{"formula": "KH4F5", "sg": "#88", "xc": "DFT (r2SCAN)", "heat capacity C_v at 50 K [J/(mol K)]": 58, "heat capacity C_v at 100 K [J/(mol K)]": 100, "heat capacity C_v at 200 K [J/(mol K)]": 135, "heat capacity C_v at 298 K [J/(mol K)]": 157, "heat capacity C_v at 600 K [J/(mol K)]": 194, "heat capacity C_v at 1000 K [J/(mol K)]": 214}
{"formula": "calcium magnesium nitride Ca4MgN", "sg": "#63", "xc": "r2SCAN+rVV10", "energy above the ground-state hull [meV/atom]": 37, "atomization energy per atom [eV/atom]": 3.04, "DOS at the Fermi level [per eV per atom]": 0.43, "γ_band [mJ/(mol K²)]": 6.06, "theoretical density [g/cc]": 1.95}